crystal	space group	functional	result	lab value
orthorhombic Sc2MgSn2	Cmc21, no. 36	HSE	calculated band gap with spin-orbit coupling 0.00 eV	-
Sr	Fm-3m	r²SCAN	density 2.54 g/cm³	density 2600 kg/m³ (α, fcc, 293 K)